Calculated properties

Ga6AlSb7 (Imm2) by r²SCAN => volume of the conventional unit cell 810.7 Å³, number of formula units Z 2, volume per atom 28.95 Å³
Ti3Hf4Cs2C14Te6Se6 (#143) by r2SCAN+rVV10 => volume of the conventional unit cell (Z = 1) 803.2 Å³
double perovskite WCdSr2O6 (#14) by r2SCAN+rVV10 => volume of the conventional unit cell (20 atoms) 270.2 Å³
SrTiTeO6 (P-31c) by r²SCAN => volume of the conventional unit cell 250.6 Å³, number of atoms in the cell 18
AlBrI2 (#2) by HSE06+D3 => volume of the conventional unit cell (8 atoms) 345.2 Å³, volume per atom 43.15 Å³
Ni8Si2As (#12) by r²SCAN => volume of the conventional unit cell (22 atoms) 244.4 Å³, volume per atom 11.11 Å³
TaAgO3 (#167) by GGA-PBEsol => volume of the conventional unit cell (hexagonal axes) 359.1 Å³, number of atoms in the cell 30
dhcp Al by PET-OMat-S (machine-learned potential) => volume of the conventional unit cell (4 atoms) 65.78 Å³
Hf2Zr2CN3 (P3m1) by PET-OMat-S (machine-learned potential) => volume of the conventional unit cell (8 atoms) 97.44 Å³
Mg7PbSb8F40 (#1) by r²SCAN => volume of the conventional unit cell (Z = 1) 796.3 Å³
SnONH (#11) by HSE06+D3 => volume of the conventional unit cell 88.48 Å³, number of formula units Z 2, volume per atom 11.06 Å³
VMo3Te2S6 (Pm) by rVV10 => volume of the conventional unit cell (12 atoms) 247.9 Å³, volume per atom 20.66 Å³